Compound & Symmetry & Method & Remark & Net magnetic moment [μB/formula unit] \\
\hline
monoclinic Bi2 Cu1 F8 & C2/m & DFT-r2SCAN & another spin order may be lower & 1.00 \\